Calculated properties

## monoclinic GaZn3Ca3 in C2/m
r2SCAN meta-GGA results
density of states at the Fermi energy: 0.57 per eV per atom

## spinel V2CuS4, S 2p photoelectron line, reference: 2H-TaS2, in space group 194
r2SCAN meta-GGA results
electron binding energy with the Fermi level taken as zero: 160.92 eV
XPS binding energy shift: 0.11 eV
initial-state shift: 0.36 eV
final-state contribution to the core-level shift: -0.25 eV